First-principles data

Mo3Pt2NiSi3 [P3m1, No. 156] by DFT-r2SCAN → unit cell volume (Z = 1) 145.8 Å³
CaY3CuAu3Si4 [C2/m, No. 12] by DFT-r2SCAN → unit cell volume 981.6 Å³, number of atoms in the cell 48
C2HgN2S2 [C2/m, No. 12] by SevenNet-l3i5+D3(BJ) (machine-learned potential) → unit cell volume 266.4 Å³, number of atoms in the cell 14
HfZrGa6 [I4mm, No. 107] by DFT-PBEsol → unit cell volume 265.1 Å³, number of formula units Z 2
Ba2NpTiS6 [Fm-3m, No. 225] by r2SCAN+rVV10 → unit cell volume 1002 Å³, number of atoms in the cell 40
TlLaP2S6 [P21/c, No. 14] by HSEsol → unit cell volume (Z = 4) 956.4 Å³
Zn4SO3 [P-43m] by DFT-PBE → unit cell volume 112.6 Å³, number of atoms in the cell 8, volume per atom 14.08 Å³
Sc2GaAlS6 [R3] by DFT-PBE → unit cell volume (hexagonal axes, 30 atoms) 593.5 Å³
Cu2NiSn [Amm2, No. 38] by DFT-r2SCAN → unit cell volume (Z = 4) 215.7 Å³
Sr2GaAlTe5 [Cmc21] by r2SCAN+rVV10 → unit cell volume (Z = 4) 1136 Å³
Sc3Mg3In2 [Pm] by DFT-r2SCAN → unit cell volume 177.7 Å³, number of formula units Z 1, volume per atom 22.21 Å³
Mg3Sc2Rh [P4/mmm, No. 123] by DFT-PBEsol → unit cell volume 123.2 Å³, number of formula units Z 1
Mn3Pt2PdNi2 [Pmmm] by SevenNet-0 (machine-learned potential) → unit cell volume (Z = 1) 109.0 Å³
TaNb4Mo [Cmmm, No. 65] by MACE-MPA-0 (machine-learned potential) → unit cell volume (12 atoms) 213.6 Å³
GaAl6Sb4As3 [R3m] by DFT-r2SCAN → unit cell volume (hexagonal axes, 42 atoms) 1112 Å³
In7Br9 [Pa-3, No. 205] by r2SCAN+rVV10 → unit cell volume (Z = 4) 1981 Å³, volume per atom 30.95 Å³
Tc2MnB3 [Cmcm, No. 63] by DFT-r2SCAN → unit cell volume (Z = 4) 227.0 Å³
rocksalt ScP [Fm-3m, No. 225] by DFT-r2SCAN → unit cell volume 150.4 Å³, number of atoms in the cell 8, volume per atom 18.80 Å³
TaS2 [R-3m, No. 166] by PBE+D3(BJ) → unit cell volume (hexagonal axes, 18 atoms) 337.7 Å³
Rb2MgHgF6 [Fm-3m, No. 225] by mBEEF → unit cell volume (40 atoms) 645.6 Å³
NdMgSnSb [P4/nmm] by DFT-r2SCAN → unit cell volume 214.9 Å³, number of atoms in the cell 8
MgPbS2 [Pmmn] by DFT (LDA) → unit cell volume 172.3 Å³, number of formula units Z 2, volume per atom 21.54 Å³
Rb2MnCl4 [I4/mmm, No. 139] by DFT (LDA) → unit cell volume 369.9 Å³, number of atoms in the cell 14, volume per atom 26.42 Å³
La2Cu [Pnnm] by MACE-MPA-0 (machine-learned potential) → unit cell volume 188.9 Å³, number of atoms in the cell 6, volume per atom 31.49 Å³